Calculated properties

When NiGe(BO3)2 (R-3) is calculated with r2SCAN+U, the ρ_calc is 4.82 g/cc and the energy relative to competing phases is -12 meV per atom.